Computed values

r²SCAN run on La2Mn2Ge2N (C2/m, No. 12) finished: orbital-resolved DOS at EF for La 5d (eV⁻¹ per La atom) = 0.30, orbital-resolved DOS at EF for La 4f (eV⁻¹ per La atom) = 0.037, orbital-resolved DOS at EF for Mn 3d (eV⁻¹ per Mn atom) = 0.27, orbital-resolved DOS at EF for Ge 4s (eV⁻¹ per Ge atom) = 0.010, orbital-resolved DOS at EF for Ge 4p (eV⁻¹ per Ge atom) = 0.14, orbital-resolved DOS at EF for N 2p (eV⁻¹ per N atom) = 0.047
r²SCAN run on (10-10) V3C2 surface (R-3c, No. 167), terminated by a half-occupied layer of V3C2, with V3C2 beneath finished: work function Φ = 3.68 eV
r²SCAN run on Cs5BiMo4O16 (C2/c, No. 15) finished: electron effective mass m* = 3.10 mₑ
r2SCAN+rVV10 shifted to the HSE06 gap run on RaIn2Te4 (I422, No. 97) finished: zero-frequency electronic refractive index = 2.70, optical permittivity ε_opt = 7.27, 589 nm refractive index = 3.08, long-wavelength refractive-index anisotropy = 0.260, 589 nm birefringence = 0.369, optical absorption edge at 1 μm⁻¹ (direct transitions only) = 2.45 eV
r²SCAN run on Sr3Pd8In (R3m, No. 160) finished: formation enthalpy = -0.59 eV/atom
r²SCAN run on Sr2LaCu2GaO7 (Ima2, No. 46) (remark: without LO-TO splitting) finished: highest optical phonon frequency at Γ = 684 1/cm
PET-OMAD-S (machine-learned potential) run on InSbSe4 (C2/m, No. 12) finished: frequency of the lowest Γ-point optical mode (negative values denote imaginary frequencies) = 64.61 1/cm
HSE run on C8H5LiO4 (P21/c, No. 14) finished: calculated bandgap = 4.23 eV
r²SCAN run on ScAl2Ge2 (P-3m1, No. 164) finished: σ_abs/V for a small spherical nanoparticle in water at λ = 400–700 nm = 12 μm²/μm³, σ_abs/V for a small spherical nanoparticle in water at λ = 700–1350 nm = 5.9 μm²/μm³
r²SCAN run on Ho4Ir7Ge6 (Im-3m, No. 229) finished: second-highest principal plasma energy divided by the highest = 1, solar absorption efficiency of a flat surface = 54 %, daylight transmittance at a film thickness of 10 nm = 18 %, quasi-static Q_LSPR (−ε1/ε2) at 300 nm = 0.00, reflectivity R(λ = 300 nm) = 46 %, reflectivity difference ΔR between polarisations at λ = 300 nm = 0 points
r2SCAN+rVV10 run on I-42d ZnGeAs2(101) on I-42d ZnGeP2(101), fit 2 finished: work of separation (WoS) = 1.98 J m-2, shortest interfacial contact distance = 2.33 Å
r²SCAN run on K2HgCl2F2 (Pbam) finished: E above hull = 6 meV per atom, E_coh per atom = 2.96 eV/atom, density = 4.06 g/cm3, energy of formation including the spin-orbit interaction = -2.023 eV/atom
r²SCAN run on Mg2Au3Ga (P-3m1, No. 164) finished: bare conduction-electron plasma energy Ep = 6.92 eV, unscreened plasma energy (minimum over polarisation directions) = 6.35 eV, quasi-static Q_LSPR (−ε1/ε2) at 633 nm = 1.0, solar absorptivity of the opaque material = 19 %, daylight transmittance of a 10 nm film = 17 %, spectral width of the hyperbolic regime = 0.00 eV
r2SCAN+rVV10 run on BaSr5Te6 (C2/m) finished: average volume per atom = 38.1 Å^3/atom
r²SCAN run on FePd6In (P4/mmm, No. 123) finished: real permittivity ε′ at 633 nm = -10, imaginary dielectric function ε2(633 nm) = 26
r2SCAN+U run on spinel ZnFeCrO4 (Imma, No. 74) finished: incompressibility = 191 GPa
PET-OMat-S (machine-learned potential) run on AgIrZn2 (I-4m2) (remark: without LO-TO splitting) finished: highest optical phonon frequency at Γ = 185 1/cm
r²SCAN run on Co3Si (Fm-3m, No. 225) finished: shear modulus μ = 103 GPa, E = 267 GPa
r²SCAN run on MnPd6Zn5 (Cmmm, No. 65) finished: DOS(EF) = 0.20 per eV per atom
PBE0 run on bixbyite In2O3, In-site vacancy neighboring Mg at the In position (remark: the host may rearrange around v_In(+1)) finished: pairing energy (isolated defects minus complex) for (Mg_{In}-V_{In})⁰ formed from Mg_{In}⁻ + V_{In}⁺ = 1.14 eV
r2SCAN+rVV10 run on TlBiSnS3 (P21/m) finished: formation enthalpy = -0.49 eV/atom
HSE run on half-Heusler GdPtBi finished: calculated bandgap = 0.00 eV
r2SCAN+rVV10 run on cubic TiN(100)/hexagonal YGa2(0001) finished: work of interfacial separation = 1.83 J m-2, shortest interfacial contact distance = 2.39 Å, V_CPD = -0.943 eV
r²SCAN run on Y2RuGa8 (P4/mmm, No. 123) finished: CIELAB lightness = 84, CIELAB red-green coordinate a* = -1, yellowness (b*) = 2, C*ab = 3